DFT results

cubic ScCo₃C (scandium cobalt carbide) in Pm3̄m; r²SCAN; cell volume: 56.30 Å³; number of atoms in the cell: 5; volume per atom: 11.26 Å³
tetragonal Ta-Hf-W-Mo compound TaHfW₄Mo₂ in P4̄m2; PBEsol; volume of the unit cell: 129.6 Å³; number of atoms in the cell: 8